| Formula | Space group | Functional | Remark | κL (⊥ c, 300 K) [W/m-K] |
|---|---|---|---|---|
| ordered MgS0.5Se0.5 | R-3m, no. 166 | r²SCAN | doubtful: two programs disagree under PBEsol | 5.529 |